Simulation summary

the tungsten silicide W₃Si₄ (I4/mmm) was studied in the bands' velocities (r2SCAN, with PBEsol's spin-orbit correction), where its Drude plasma frequency from r2SCAN, SOC-corrected where applicable equals 2.55 eV.